{"compound": "LaCrC2", "space_group": "Amm2, orthorhombic", "method": "PBEsol", "unit cell volume (8 atoms) [Å³]": 113.1}
{"compound": "Cs2KPb2Cl8", "space_group": "P-1, triclinic", "method": "PET-MAD-S 1.6 (machine-learned potential)", "unit-cell volume [Å³]": 614.4, "number of formula units Z": 1}